Calculated properties

compound & space group & method & result \\
\hline
Mg(BF$_4$)F & C2/c, No. 15 & r2SCAN+rVV10 & crystal density 2.75 g/cm3; ΔE vs. competing phases 17 meV/atom; cohesive energy 5.21 eV/atom \\
Pt$_2$B & P6$_3$/mmc, No. 194 & rev-vdW-DF2 & crystal density 17.27 g/cm3; ΔE vs. competing phases 65 meV/atom; density of states at the Fermi energy 0.64 per eV per atom \\
ZrMnAu$_2$ & P4/nmm, No. 129 & DFT (r2SCAN) & crystal density 12.42 g/cm3; ΔE vs. competing phases 42 meV/atom; cohesive energy 4.43 eV/atom; density of states at the Fermi energy 0.40 per eV per atom \\
LaAuGe & P63mc & DFT (r2SCAN) & crystal density 9.45 g/cm3; ΔE vs. competing phases -44 meV/atom; cohesive energy 4.72 eV/atom; density of states at the Fermi energy 0.20 per eV per atom \\